Compound  Symmetry  System  Functional  Result
Ta6Mo2Os  C2/m  -  DFT (r2SCAN)  lightness (L*) 79; colour parameter a* 1; colour coordinate b* 0.00; C* value in CIELAB color space 1
VNiIrGa  I-4m2, tetragonal  -  r²SCAN+SOC  m_orb(Ni) for M ∥ a 0.013 μB
BaLaCuSe2S  Cmcm, orthorhombic  -  hybrid DFT (HSE06)  high-frequency relative permittivity 6.14; refractive index 2.48; Δn 0.126; sub-bandgap reflectance 0.181; electronic polarizability 23.7 Å³ per formula unit
Ga2Al3PAs4  Imm2, orthorhombic  -  DFT (r2SCAN)  density 4.101 g/cm3; average nearest-neighbour interatomic distance 2.431 Å; length of lattice vector a 3.983 Å; unit cell dimension b 3.983 Å; c-axis length 28.13 Å; ⟨d⟩ from the Ga site to its 4 NNs 2.438 Å
ZnGa2Te2Se2  P1, triclinic  -  r²SCAN+rVV10  averaged Zn self-IFC 90 N/m; averaged Ga self-IFC 141 N/m; averaged Te self-IFC 122 N/m; averaged Se self-IFC 125 N/m
Pnnm RuP2(101) covered by Fd-3m Si(100)  -  -  r²SCAN+rVV10  work of separation (WoS) 2.66 J/m^2; shortest interfacial contact distance 2.19 Å; potential step due to the interface dipole -0.105 eV
Zr2CoSi  Pmc21, orthorhombic  -  DFT (r2SCAN)  Fermi-level DOS projected onto Zr 4d orbitals (per eV per Zr atom) 0.62; Fermi-level DOS projected onto Co 3d orbitals (per eV per Co atom) 0.47; Fermi-level DOS projected onto Si 3p orbitals (per eV per Si atom) 0.12
inverse Heusler Mn2RhGa  F-43m  -  DFT (r2SCAN)  formation enthalpy -0.43 eV/atom
Sr3Pt8In  R3m, rhombohedral  -  DFT (r2SCAN)  DOS at the Fermi level 0.37 per eV per atom
Y6ZnSe5  C2/m  -  DFT (r2SCAN)  absorption cross section per particle volume (C_abs/V) for a small sphere immersed in water, 400 to 700 nm 28 μm²/μm³; absorption cross section per particle volume (C_abs/V) for a small sphere immersed in water, 700 to 1350 nm 11 μm²/μm³
Ba3Zn2In3  C2/m, monoclinic  -  DFT (r2SCAN)  average Bader charge of Ba 1.17 e; average Bader charge of Zn -0.48 e; average Bader charge of In -0.85 e
Ag6TaNbS8  P-4m2, tetragonal  for T = 300 K  r²SCAN+rVV10  a-axis lattice thermal conductivity 1.5 W/m-K; lattice thermal conductivity along [010] 1.5 W/m-K; κ_L along c 1.5 W/m-K